Calculated properties

Compound  Symmetry  System  Theory  Remark  Result
Na2CuAlAs2  Ibam  -  r2SCAN  -  formation energy from the elements -0.5 eV atom⁻¹
γII-lithium iron orthosilicate  -  -  r2SCAN+U  -  distance between the nearest silicon and oxygen atoms 1.63 angstrom; distance between the nearest lithium and oxygen atoms 1.93 angstrom; distance between the nearest iron and oxygen atoms 1.98 angstrom
diamond cubic elemental silicon  Fd-3m  substitutional Zn atom next to a substitutional Te atom  HSE06  -  total magnetic moment in charge state +1 1 Bohr magnetons; total magnetic moment in charge state 0 0 Bohr magnetons
monoclinic NiPd2Sn4  Cm  -3% (010) biaxial strain  r2SCAN  -  calculated band gap 0.0 eV
interfacial tin impurity on silicon lattice sites, epitaxial NiSi2(111) on Si(111), type B  -  1.95×10¹⁴ cm⁻²  HSE06  an idealized interface; the same calculation in r2SCAN failed its lab check  segregation energy from bulk Si -0.31 eV; impurity segregation energy (interface minus bulk NiSi2) -0.76 eV; site energy inside NiSi2 with respect to that inside Si 0.46 eV; dopant-induced shift of the electron Schottky barrier -0.11 eV
orthorhombic cesium molybdenyl iodate (CsMoO3(IO3))  Pna2_1  -  r2SCAN  -  main component Vzz of the EFG tensor at Cs 4.73 ×10²¹ V/m²; Cs quadrupolar asymmetry parameter ηQ 0.85; Cs quadrupolar coupling constant CQ (absolute value) 0.393 MHz; highest Cs NQR frequency 0.078 MHz; main component Vzz of the EFG tensor at Mo 9.48 ×10²¹ V/m²; Mo quadrupolar asymmetry parameter ηQ 0.34
rhombohedral ordered Ga0.25Al1.75O3  R-3  inner-shell 1s electrons of O atoms, reference: IrO2, in space group 136  r2SCAN  -  EB measured from E_VBM 528.64 eV; core-level binding energy shift -1.36 eV; initial-state contribution to the core-level shift -4.02 eV; BE shift due to core-hole screening 2.66 eV
Si0.83Y0.12La0.05O1.21N0.47 glass  -  -  a learned potential  -  volumetric mass density 3.087 g/cc; number density of atoms 74.484 atoms/nm³; cation coordination number (average) 4.399
orthorhombic Cs2HgS2  Pbam  -  r2SCAN+rVV10  -  hole eff. mass (c direction) 1.8 m₀; a-axis hole effective mass 7.7 m₀; b-axis hole effective mass 29 m₀
orthorhombic barium cuprate (BaCuO2)  Cmmm  -  PBEsol  -  softest optical mode frequency at q = 0 (negative if unstable) 67.04 cm⁻¹
Eu3Ir4Ge4  I-43m  -  r2SCAN  the magnetic order is undecided  largest site-resolved magnetic moment 6.74 Bohr magnetons; volume magnetization μ0M 0.00 T; Fermi-level spin polarization magnitude 0.00 %; energy gain of the FM state over the most stable alternative spin configuration -5 meV per magnetic atom
monoclinic barium hexachloroplatinate(IV) (BaPtCl6)  C2/c  Ba self-interstitial  r2SCAN+rVV10 with HSE06 band edges  further charges may be stable  zero-phonon line energy E_ZPL for capture of a hole by the defect with charge +1 1.49 eV; Franck–Condon relaxation energy on hole trapping by the +1 charge state 0.81 eV; average phonon energy for hole capture in charge state +1 25 meV; lower bound on the Huang–Rhys factor S for hole capture in charge state +1 32.5; classical barrier height Eb for nonradiative h⁺ capture at q = +1 0.14 eV; peak photon energy emitted if hole capture by the +1 charge state is radiative 0.68 eV
orthorhombic Na4AgF5  Immm  vacancy on the F sublattice, Wyckoff position 4j (0.5, 0, 0.11)  HSE06  further charges may be stable  (0/+) CTL above the VBM 2.31 eV; (0/+) CTL below the CBM 1.37 eV; (-/0) CTL above the VBM 2.81 eV; (-/0) CTL below the CBM 0.87 eV
orthorhombic BaCaSn  Pnma  -  r2SCAN  -  ρ_calc 4.30 g/cc; energy above the convex hull of competing phases -58 meV per atom; energy of cohesion 3.29 eV atom⁻¹
hexagonal W2MoS4Se2  P-6m2  -  rVV10  -  formation energy from the elements -0.8 eV atom⁻¹
V2Au  C2/m  -  HSE06  -  softest optical mode frequency at q = 0 (negative if unstable) 95.34 cm⁻¹